Crystal & Symmetry & Case & experiment & Functional & Result \\
\hline
IrPd3Ga4 & R3 & - & - & r2SCAN & states at the Fermi level per eV per atom of its element (Ir 5d) 0.62; states at the Fermi level per eV per atom of its element (Pd 4d) 0.23; states at the Fermi level per eV per atom of its element (Ga 4s) 0.084; states at the Fermi level per eV per atom of its element (Ga 4p) 0.31 \\
(11-20)-oriented 10H-ZnS surface & P6_3mc & terminated by ZnS over ZnS, from the bulk band edges & ZnS (phase not stated): surface electron affinity 3.9 eV (300 K) & r2SCAN & surface electron affinity 3.6 eV \\
Nd2O2(CN2) & P-3m1 & at 300 K & - & r2SCAN & median free path (heat carriers) 30 nm; median speed (heat carriers) 2.8 km/s; median lifetime (heat carriers) 11 ps \\
ScCr2S4 & Imma & - & - & r2SCAN & field gradient Vzz (Sc) -0.93 ×10²¹ V/m²; field gradient's asymmetry (Sc) 0.35; quadrupole coupling size (Sc) 4.97 MHz; highest NQR line (Sc) 1.05 MHz \\
KZn(CO3)F & P-6c2 & - & - & r2SCAN & electron Frohlich coupling 3.42; electron polaron binding 174 meV; electron polaron mass 1.2 m_e; hole Frohlich coupling 9.23; mean longitudinal polar phonon 49 meV \\
InPS4 & I-4 & - & - & vdW-DF-cx & formation energy -0.4 eV/atom \\
LiBaP3O9·3H2O & P-1 & start: HSE06 & - & G0W0@HSE06 & least direct gap by G0W0 from HSE06 9.70 eV; excess of the least direct gap over the band gap by G0W0 from HSE06 0.02 eV \\
ZrNi2B2 & I4/mmm & - & - & r2SCAN & bulk modulus 245 GPa \\
ordered Li3Sb0.5As0.5 & P4/mmm & superlattice with 1/1 periodicity & - & PET-MAD-S 1.6+D3(BJ) (machine-learned potential) & shear modulus (Hill average) 32.78 GPa; Young's modulus (Hill average) 76.84 GPa; Poisson's ratio (Hill average) 0.172; longitudinal speed of sound in a polycrystal 5.045 km/s; transverse speed of sound in a polycrystal 3.175 km/s; elastic Debye temperature 419.9 K \\
CsY2TlTe4 & P-6m2 & - & - & PET-MAD-S 1.6 (machine-learned potential) & bulk modulus 30 GPa \\
Hf3AsP2 & P6_3/mmc & - & - & r2SCAN & colour CIELAB (L*) 77; colour CIELAB (a*) 0.00; colour CIELAB (b*) 17; colour CIELAB (C*) 17 \\
ScIr2Ga & Fm-3m & (110) biaxial strain, ε = -1% & - & SCAN+rVV10 & volume 14 Å³/atom \\